DFT results

At the PBEsol+DMFT level, W3MoCo2 [Fmm2] (remark: doubtful: differences from other cells or methods may come from unequal k-meshes, smearings or other settings) shows an electronic specific heat coefficient Cel/T of 14.646 mJ/(mol K²).
At the PBEsol+DMFT level, Cr2AlB [No. 194] shows an electronic specific heat coefficient Cel/T of 14.216 mJ/(mol K²).